Simulation summary

Task: estimate the r2SCAN+rVV10 result for a film of BaMoO3(111) [Pm-3m] on Ta3N5(110) [Cmcm] (remark: this method failed a lab check: work of separation).
Answer: work of separation 2.67 J/m²

Task: estimate the r²SCAN result for α-AlF3 (#167).
Answer: elastic constant (C11) 121 GPa, elastic constant (C12) -41.9 GPa, elastic constant (C13) 34.9 GPa, elastic constant (C33) 190 GPa, elastic constant (C44) 86.3 GPa and elastic constant (C14) -32.0 GPa

Task: estimate the r²SCAN result for 1T-LiVS2.
Answer: bulk modulus 62 GPa

Q: What does r2SCAN+rVV10 and r2SCAN give for YAuTe2 (Ima2)?
A: The elastic constant (C44) is 18.0 GPa, the elastic constant (C55) is 21.9 GPa and the elastic constant (C66) is 53.4 GPa.